TaMoS₃Te (P3m1), +2% (0001) biaxial strain, out-of-plane dimension fixed
functional: rVV10
wavenumber of the lowest-lying optical phonon at the Brillouin zone centre (negative if imaginary): 20.29 1/cm

Ba2SrWO6 (Fm-3m)
functional: DFT (PBEsol)
wavenumber of the lowest-lying optical phonon at the Brillouin zone centre (negative if imaginary): -150.3 1/cm
mean high-frequency relative permittivity: 4.504
direction-averaged n(0): 2.122
Δn (n_e − n_o): 0.000

K₂NaP (F-43m)
functional: PET-OMat-S (machine-learned potential)
wavenumber of the lowest-lying optical phonon at the Brillouin zone centre (negative if imaginary): 89.98 1/cm

TiSi₂Se₆ (P-31m)
functional: MACE-MPA-0 (machine-learned potential)
wavenumber of the lowest-lying optical phonon at the Brillouin zone centre (negative if imaginary): 78.06 1/cm

RuGa₂ (Fddd), under biaxial strain of +1% in the (100) plane
functional: DFT (PBEsol)
wavenumber of the lowest-lying optical phonon at the Brillouin zone centre (negative if imaginary): 82.60 1/cm

hcp Ir, under biaxial strain of +1.2% in the (11-20) plane
functional: r2SCAN meta-GGA
wavenumber of the lowest-lying optical phonon at the Brillouin zone centre (negative if imaginary): 116.9 1/cm

CaCu₄In (F-43m), ε = +1.5% along [001], all other strain components zero
functional: PET-OMat-S (machine-learned potential)
wavenumber of the lowest-lying optical phonon at the Brillouin zone centre (negative if imaginary): 94.41 1/cm

MgPt6Sn (P4/mmm)
functional: DFT (PBEsol)
wavenumber of the lowest-lying optical phonon at the Brillouin zone centre (negative if imaginary): 75.58 1/cm
phonon-limited basal-plane resistivity at 300 K: 26.14 μΩ-cm
300 K lattice-scattering resistivity along c: 26.09 μΩ-cm
e-ph coupling constant: 0.417
electron mean free path at 300 K: 4.794 nm